Computed values

formula & case & theory & remark & charge-state transition level (+/0) referenced to the VBM [eV] & charge-state transition level (+/0) under the CBM [eV] \\
\hline
amorphous AlN (atomic ratio Al:N = 50:50) & K$_{i}$, mean of the individual site values & DFT-HSE06 & this method failed its lab check in oxides; a learned potential made the glass; the carrier often lies away from the defect & 2.94 & 0.58 \\